First-principles data

r²SCAN+rVV10 predicts that amorphous Ga₂₂Ge₂₅Te₅₃ (remark: a learned potential made the glass) has a harmonic vibrational heat capacity per unit mass at 100 K of 0.188 J/(g K), a harmonic vibrational heat capacity per unit mass at 150 K of 0.216 J/(g K), a harmonic vibrational heat capacity per unit mass at 200 K of 0.228 J/(g K), a harmonic vibrational heat capacity per unit mass at 250 K of 0.234 J/(g K), a harmonic vibrational heat capacity per unit mass at room temperature of 0.238 J/(g K) and a harmonic vibrational heat capacity per unit mass at 400 K of 0.242 J/(g K).
r²SCAN+rVV10 predicts that amorphous 27.6La₂O₃·50.7HfO₂·21.6Al₂O₃ (remark: a learned potential made the glass) has a harmonic vibrational heat capacity per unit mass at 100 K of 0.151 J/(g K), a harmonic vibrational heat capacity per unit mass at 150 K of 0.221 J/(g K), a harmonic vibrational heat capacity per unit mass at 200 K of 0.275 J/(g K), a harmonic vibrational heat capacity per unit mass at 250 K of 0.316 J/(g K), a harmonic vibrational heat capacity per unit mass at room temperature of 0.345 J/(g K) and a harmonic vibrational heat capacity per unit mass at 400 K of 0.383 J/(g K).
r²SCAN+rVV10 predicts that amorphous Si56Mg44 oxide (remark: a learned potential made the glass) has a harmonic vibrational heat capacity per unit mass at 500 K of 1.02 J/(g K) and a harmonic vibrational heat capacity per unit mass at 600 K of 1.07 J/(g K).
r²SCAN+rVV10 predicts that amorphous Ag₂₅Se₇₅ (remark: a learned potential made the glass) has a harmonic vibrational heat capacity per unit mass at 500 K of 0.286 J/(g K) and a harmonic vibrational heat capacity per unit mass at 600 K of 0.287 J/(g K).